Simulation summary

At the r2SCAN+rVV10 shifted to the HSE06 gap level, C17H13Cl2NO4 in P-1 shows a refractive index at 589 nm in a direction 30° from the a axis of 1.66, a 589 nm refractive index for polarization 34° off the c-axis of 1.86 and a refractive index at 589 nm for light polarized at 55° to b of 2.05. According to r2SCAN+rVV10 shifted to the HSE06 gap, C₈H₈O in No. 14 has a 589 nm refractive index for polarization 8° off the c-axis of 1.61, a refractive index for 589 nm light polarised parallel to the b-axis of 1.78 and a 589 nm index of refraction with vibration direction approximately normal to (100) of 1.94. At the r2SCAN+rVV10 shifted to the HSE06 gap level, Nb₃BrCl₇ in No. 8 shows a refractive index for 589 nm light polarised parallel to the b-axis of 2.17, a 589 nm refractive index for polarization 16° off the c-axis of 2.17 and a refractive index at 589 nm in a direction 26° from the a axis of 2.29. According to r2SCAN shifted to the HSE06 gap, SrCmAtO6 in P-31c has an ordinary-ray index of refraction at a wavelength of 589 nm of 2.46 and a c-axis refractive index at 589 nm of 2.11. According to r2SCAN shifted to the HSE06 gap, La₅Si₃N₉ in No. 64 has a refractive index along the a axis at 589 nm of 2.61, a refractive index for 589 nm light polarised parallel to the b-axis of 2.69 and a c-axis refractive index at 589 nm of 2.62. At the r2SCAN shifted to the HSE06 gap level, K₂SrNpF₈ in No. 47 shows a refractive index along the a axis at 589 nm of 1.47, a refractive index for 589 nm light polarised parallel to the b-axis of 1.47 and a c-axis refractive index at 589 nm of 1.49. According to r2SCAN+U shifted to the HSE06 gap, In₂CrWO₈ in No. 65 has a refractive index along the a axis at 589 nm of 2.55, a refractive index for 589 nm light polarised parallel to the b-axis of 2.09 and a c-axis refractive index at 589 nm of 2.35. At the r2SCAN shifted to the HSE06 gap+SOC level, LiBi(CO₃)₂ in No. 148 shows an ordinary-ray index of refraction at a wavelength of 589 nm of 2.11 and a c-axis refractive index at 589 nm of 1.84. At the r2SCAN+rVV10 shifted to the HSE06 gap level, KCaBiBr₆ in No. 163 shows an ordinary-ray index of refraction at a wavelength of 589 nm of 2.00 and a c-axis refractive index at 589 nm of 1.98. According to r2SCAN+rVV10 shifted to the HSE06 gap, Cs₂Cu₂TiSe₄ in No. 132 has an ordinary-ray index of refraction at a wavelength of 589 nm of 2.68 and a c-axis refractive index at 589 nm of 2.43. At the r2SCAN+U shifted to the HSE06 gap level, LiCuMnCl₄ in No. 74 shows a refractive index along the a axis at 589 nm of 1.87, a refractive index for 589 nm light polarised parallel to the b-axis of 1.86 and a c-axis refractive index at 589 nm of 1.87. At the r2SCAN+rVV10 shifted to the HSE06 gap level, RbSmGeSe₄ in No. 19 shows a refractive index along the a axis at 589 nm of 2.61, a refractive index for 589 nm light polarised parallel to the b-axis of 2.59 and a c-axis refractive index at 589 nm of 2.44. According to r2SCAN shifted to the HSE06 gap, Pr₂TiO₅ in No. 62 has a refractive index along the a axis at 589 nm of 2.03, a refractive index for 589 nm light polarised parallel to the b-axis of 2.02 and a c-axis refractive index at 589 nm of 2.04. At the r2SCAN+rVV10 shifted to the HSE06 gap level, NpSe₂Br₂ in No. 12 shows a refractive index at 589 nm for light polarized at 13° to b of 2.15, a 589 nm refractive index for polarization 47° off the c-axis of 2.19 and a refractive index at 589 nm in a direction 28° from the a axis of 2.68. According to r2SCAN+U shifted to the HSE06 gap, perovskite MnVO₃ has a refractive index along the a axis at 589 nm of 3.16, a refractive index for 589 nm light polarised parallel to the b-axis of 2.76 and a c-axis refractive index at 589 nm of 2.92. According to r2SCAN shifted to the HSE06 gap+SOC, Yb₄Mg₃H₁₄ in No. 189 has an ordinary-ray index of refraction at a wavelength of 589 nm of 3.83 and a c-axis refractive index at 589 nm of 4.01.